SrCuZnGe2 (space group I-4m2) by r²SCAN -> elastic stiffness constant C33 136.2 GPa, elastic stiffness constant C44 52.93 GPa, VRH Poisson's ratio 0.226, polycrystalline longitudinal sound velocity 4.685 km/s, isotropic aggregate VS 2.788 km/s, Debye temperature from elastic constants 343.4 K
Ti2NbCN2 (space group I4mm) by PBEsol -> elastic stiffness constant C33 610.2 GPa, elastic stiffness constant C44 162.2 GPa, VRH Poisson's ratio 0.226, polycrystalline longitudinal sound velocity 9.409 km/s, isotropic aggregate VS 5.599 km/s, Debye temperature from elastic constants 858.5 K
Sc2TiGeC (space group P4/mmm, #123) by PBEsol -> elastic stiffness constant C33 317.3 GPa, elastic stiffness constant C44 80.66 GPa, VRH Poisson's ratio 0.211, polycrystalline longitudinal sound velocity 7.313 km/s, isotropic aggregate VS 4.427 km/s, Debye temperature from elastic constants 579.6 K
ScPd2Zn3 (space group P6/mmm) by HSE06 -> elastic stiffness constant C33 223.8 GPa, elastic stiffness constant C44 42.14 GPa, VRH Poisson's ratio 0.332